r2SCAN run on TaPt [Pmma, #51] finished: centre of the filled Pt d states = -4.44 eV